According to r2SCAN, PbSb$_2$O$_6$ (P$\bar{3}$1m) has an isochoric heat capacity C$_V$ at T = 50 K of 37.8 J/(mol K), an isochoric heat capacity C$_V$ at T = 100 K of 74.7 J/(mol K), an isochoric heat capacity C$_V$ at T = 200 K of 133.2 J/(mol K), an isochoric heat capacity C$_V$ at T = 298 K of 169.2 J/(mol K), an isochoric heat capacity C$_V$ at T = 600 K of 207.0 J/(mol K) and an isochoric heat capacity C$_V$ at T = 1000 K of 217.8 J/(mol K).
At the r2SCAN level, VSi2 (Fddd) shows an isochoric heat capacity C$_V$ at T = 50 K of 3.0 J/(mol K), an isochoric heat capacity C$_V$ at T = 100 K of 20.4 J/(mol K) and an isochoric heat capacity C$_V$ at T = 600 K of 71.1 J/(mol K).
According to r2SCAN, L12 ScPd$_3$ has an isochoric heat capacity C$_V$ at T = 50 K of 32.0 J/(mol K), an isochoric heat capacity C$_V$ at T = 100 K of 69.6 J/(mol K), an isochoric heat capacity C$_V$ at T = 200 K of 90.4 J/(mol K), an isochoric heat capacity C$_V$ at T = 298 K of 95.6 J/(mol K), an isochoric heat capacity C$_V$ at T = 600 K of 98.8 J/(mol K) and an isochoric heat capacity C$_V$ at T = 1000 K of 99.2 J/(mol K).
According to r2SCAN+rVV10, orthorhombic SiP$_2$ (Pbam) has an isochoric heat capacity C$_V$ at T = 50 K of 8.7 J/(mol K), an isochoric heat capacity C$_V$ at T = 100 K of 24.6 J/(mol K), an isochoric heat capacity C$_V$ at T = 200 K of 48.9 J/(mol K), an isochoric heat capacity C$_V$ at T = 298 K of 60.6 J/(mol K), an isochoric heat capacity C$_V$ at T = 600 K of 70.8 J/(mol K) and an isochoric heat capacity C$_V$ at T = 1000 K of 73.2 J/(mol K).
According to r2SCAN, CuMnCr$_4$Se$_8$ (F$\bar{4}$3m) has an isochoric heat capacity C$_V$ at T = 50 K of 92 J/(mol K), an isochoric heat capacity C$_V$ at T = 100 K of 216 J/(mol K), an isochoric heat capacity C$_V$ at T = 200 K of 304 J/(mol K), an isochoric heat capacity C$_V$ at T = 298 K of 328 J/(mol K), an isochoric heat capacity C$_V$ at T = 600 K of 343 J/(mol K) and an isochoric heat capacity C$_V$ at T = 1000 K of 347 J/(mol K).
According to r2SCAN, Sr6ScAl(BO3)6 (R-3) has an isochoric heat capacity C$_V$ at T = 50 K of 77 J/(mol K), an isochoric heat capacity C$_V$ at T = 100 K of 230 J/(mol K), an isochoric heat capacity C$_V$ at T = 200 K of 422 J/(mol K), an isochoric heat capacity C$_V$ at T = 298 K of 531 J/(mol K), an isochoric heat capacity C$_V$ at T = 600 K of 688 J/(mol K) and an isochoric heat capacity C$_V$ at T = 1000 K of 752 J/(mol K).
According to r2SCAN+rVV10, MnCr2Se6 (C2/m) has an isochoric heat capacity C$_V$ at T = 50 K of 65.7 J/(mol K), an isochoric heat capacity C$_V$ at T = 100 K of 144.9 J/(mol K), an isochoric heat capacity C$_V$ at T = 200 K of 198.0 J/(mol K), an isochoric heat capacity C$_V$ at T = 298 K of 211.5 J/(mol K), an isochoric heat capacity C$_V$ at T = 600 K of 221.4 J/(mol K) and an isochoric heat capacity C$_V$ at T = 1000 K of 223.2 J/(mol K).
At the r2SCAN level, La$_3$Si$_2$O$_8$Cl (C2/c) shows an isochoric heat capacity C$_V$ at T = 50 K of 55 J/(mol K), an isochoric heat capacity C$_V$ at T = 100 K of 127 J/(mol K), an isochoric heat capacity C$_V$ at T = 200 K of 211 J/(mol K), an isochoric heat capacity C$_V$ at T = 298 K of 258 J/(mol K), an isochoric heat capacity C$_V$ at T = 600 K of 316 J/(mol K) and an isochoric heat capacity C$_V$ at T = 1000 K of 336 J/(mol K).
At the r2SCAN+U level, AgMn3O8 (C2/m) shows an isochoric heat capacity C$_V$ at T = 50 K of 37 J/(mol K), an isochoric heat capacity C$_V$ at T = 100 K of 98 J/(mol K), an isochoric heat capacity C$_V$ at T = 200 K of 181 J/(mol K), an isochoric heat capacity C$_V$ at T = 298 K of 226 J/(mol K), an isochoric heat capacity C$_V$ at T = 600 K of 275 J/(mol K) and an isochoric heat capacity C$_V$ at T = 1000 K of 290 J/(mol K).
According to r2SCAN+U, MgMo$_2$O$_4$ (Fd$\bar{3}$m) has an isochoric heat capacity C$_V$ at T = 50 K of 14.7 J/(mol K), an isochoric heat capacity C$_V$ at T = 100 K of 44.1 J/(mol K), an isochoric heat capacity C$_V$ at T = 200 K of 100.8 J/(mol K), an isochoric heat capacity C$_V$ at T = 298 K of 131.6 J/(mol K), an isochoric heat capacity C$_V$ at T = 600 K of 161.7 J/(mol K) and an isochoric heat capacity C$_V$ at T = 1000 K of 170.1 J/(mol K).
According to r2SCAN, RhPSe (P2$_1$3) has an isochoric heat capacity C$_V$ at T = 50 K of 8.4 J/(mol K), an isochoric heat capacity C$_V$ at T = 100 K of 30.9 J/(mol K), an isochoric heat capacity C$_V$ at T = 200 K of 56.4 J/(mol K), an isochoric heat capacity C$_V$ at T = 298 K of 65.4 J/(mol K), an isochoric heat capacity C$_V$ at T = 600 K of 72.3 J/(mol K) and an isochoric heat capacity C$_V$ at T = 1000 K of 73.8 J/(mol K).
At the r2SCAN level, Ca2BiScO6 (P21/c) shows an isochoric heat capacity C$_V$ at T = 50 K of 27 J/(mol K), an isochoric heat capacity C$_V$ at T = 100 K of 84 J/(mol K), an isochoric heat capacity C$_V$ at T = 200 K of 164 J/(mol K), an isochoric heat capacity C$_V$ at T = 298 K of 201 J/(mol K), an isochoric heat capacity C$_V$ at T = 600 K of 235 J/(mol K) and an isochoric heat capacity C$_V$ at T = 1000 K of 244 J/(mol K).
At the r2SCAN level, Na$_2$CrTi$_2$Se$_6$ (P$\bar{1}$) shows an isochoric heat capacity C$_V$ at T = 50 K of 81 J/(mol K), an isochoric heat capacity C$_V$ at T = 100 K of 180 J/(mol K), an isochoric heat capacity C$_V$ at T = 200 K of 244 J/(mol K), an isochoric heat capacity C$_V$ at T = 298 K of 260 J/(mol K), an isochoric heat capacity C$_V$ at T = 600 K of 271 J/(mol K) and an isochoric heat capacity C$_V$ at T = 1000 K of 273 J/(mol K).
According to r2SCAN, CoSF (P2/m) has an isochoric heat capacity C$_V$ at T = 50 K of 8.7 J/(mol K), an isochoric heat capacity C$_V$ at T = 100 K of 29.7 J/(mol K), an isochoric heat capacity C$_V$ at T = 200 K of 55.8 J/(mol K), an isochoric heat capacity C$_V$ at T = 298 K of 65.1 J/(mol K), an isochoric heat capacity C$_V$ at T = 600 K of 72.3 J/(mol K) and an isochoric heat capacity C$_V$ at T = 1000 K of 73.8 J/(mol K).
According to r2SCAN, Ni7PtSi8 (P-1) has an isochoric heat capacity C$_V$ at T = 50 K of 50 J/(mol K), an isochoric heat capacity C$_V$ at T = 100 K of 165 J/(mol K), an isochoric heat capacity C$_V$ at T = 200 K of 301 J/(mol K), an isochoric heat capacity C$_V$ at T = 298 K of 349 J/(mol K), an isochoric heat capacity C$_V$ at T = 600 K of 386 J/(mol K) and an isochoric heat capacity C$_V$ at T = 1000 K of 394 J/(mol K).
According to r2SCAN+rVV10, Ba$_2$SrAl$_2$As$_4$ (C2/m) has an isochoric heat capacity C$_V$ at T = 50 K of 82.8 J/(mol K), an isochoric heat capacity C$_V$ at T = 100 K of 152.1 J/(mol K), an isochoric heat capacity C$_V$ at T = 200 K of 198.9 J/(mol K), an isochoric heat capacity C$_V$ at T = 298 K of 211.5 J/(mol K), an isochoric heat capacity C$_V$ at T = 600 K of 221.4 J/(mol K) and an isochoric heat capacity C$_V$ at T = 1000 K of 223.2 J/(mol K).
At the r2SCAN+U level, Na$_2$Mn$_3$Cl$_8$ (R$\bar{3}$m) shows an isochoric heat capacity C$_V$ at T = 50 K of 100 J/(mol K), an isochoric heat capacity C$_V$ at T = 100 K of 216 J/(mol K), an isochoric heat capacity C$_V$ at T = 200 K of 290 J/(mol K), an isochoric heat capacity C$_V$ at T = 298 K of 308 J/(mol K), an isochoric heat capacity C$_V$ at T = 600 K of 320 J/(mol K) and an isochoric heat capacity C$_V$ at T = 1000 K of 322 J/(mol K).
According to r2SCAN, Ti$_3$InN (Cmcm) has an isochoric heat capacity C$_V$ at T = 50 K of 17.5 J/(mol K), an isochoric heat capacity C$_V$ at T = 100 K of 52.5 J/(mol K), an isochoric heat capacity C$_V$ at T = 200 K of 90.0 J/(mol K), an isochoric heat capacity C$_V$ at T = 298 K of 105.5 J/(mol K), an isochoric heat capacity C$_V$ at T = 600 K of 119.0 J/(mol K) and an isochoric heat capacity C$_V$ at T = 1000 K of 122.5 J/(mol K).
At the r2SCAN+rVV10 level, Sb$_2$Se$_3$ (P2$_1$/c) shows an isochoric heat capacity C$_V$ at T = 50 K of 59.0 J/(mol K), an isochoric heat capacity C$_V$ at T = 100 K of 95.0 J/(mol K), an isochoric heat capacity C$_V$ at T = 200 K of 115.5 J/(mol K), an isochoric heat capacity C$_V$ at T = 298 K of 120.5 J/(mol K), an isochoric heat capacity C$_V$ at T = 600 K of 123.5 J/(mol K) and an isochoric heat capacity C$_V$ at T = 1000 K of 124.5 J/(mol K). Measurements on Sb2Se3 (Pnma) find a heat capacity of 29.871 cal/(mol K) (298 K).
According to r2SCAN, Ta$_4$Co$_2$N (Fd$\bar{3}$m) has an isochoric heat capacity C$_V$ at T = 50 K of 40.6 J/(mol K), an isochoric heat capacity C$_V$ at T = 100 K of 98.7 J/(mol K), an isochoric heat capacity C$_V$ at T = 200 K of 140.7 J/(mol K), an isochoric heat capacity C$_V$ at T = 298 K of 156.1 J/(mol K), an isochoric heat capacity C$_V$ at T = 600 K of 169.4 J/(mol K) and an isochoric heat capacity C$_V$ at T = 1000 K of 172.9 J/(mol K).
At the r2SCAN level, LiCu$_2$SbS$_4$ (I$\bar{4}$2m) shows an isochoric heat capacity C$_V$ at T = 50 K of 52.8 J/(mol K), an isochoric heat capacity C$_V$ at T = 100 K of 105.6 J/(mol K), an isochoric heat capacity C$_V$ at T = 200 K of 161.6 J/(mol K), an isochoric heat capacity C$_V$ at T = 298 K of 180.0 J/(mol K), an isochoric heat capacity C$_V$ at T = 600 K of 194.4 J/(mol K) and an isochoric heat capacity C$_V$ at T = 1000 K of 197.6 J/(mol K).
According to r2SCAN, CuMgO2 (Cmme) has an isochoric heat capacity C$_V$ at T = 50 K of 6.4 J/(mol K), an isochoric heat capacity C$_V$ at T = 100 K of 26.4 J/(mol K), an isochoric heat capacity C$_V$ at T = 200 K of 62.0 J/(mol K), an isochoric heat capacity C$_V$ at T = 298 K of 78.8 J/(mol K), an isochoric heat capacity C$_V$ at T = 600 K of 93.6 J/(mol K) and an isochoric heat capacity C$_V$ at T = 1000 K of 97.6 J/(mol K).
At the r2SCAN+rVV10 level, Hg2SiTe4 (I-4) shows an isochoric heat capacity C$_V$ at T = 50 K of 93.1 J/(mol K), an isochoric heat capacity C$_V$ at T = 100 K of 134.4 J/(mol K), an isochoric heat capacity C$_V$ at T = 200 K of 159.6 J/(mol K), an isochoric heat capacity C$_V$ at T = 298 K of 167.3 J/(mol K), an isochoric heat capacity C$_V$ at T = 600 K of 172.9 J/(mol K) and an isochoric heat capacity C$_V$ at T = 1000 K of 173.6 J/(mol K).
According to r2SCAN, Ti$_3$SiO (Cmcm) has an isochoric heat capacity C$_V$ at T = 50 K of 7.5 J/(mol K), an isochoric heat capacity C$_V$ at T = 100 K of 37.5 J/(mol K), an isochoric heat capacity C$_V$ at T = 200 K of 83.5 J/(mol K), an isochoric heat capacity C$_V$ at T = 298 K of 103.0 J/(mol K), an isochoric heat capacity C$_V$ at T = 600 K of 118.5 J/(mol K) and an isochoric heat capacity C$_V$ at T = 1000 K of 122.5 J/(mol K).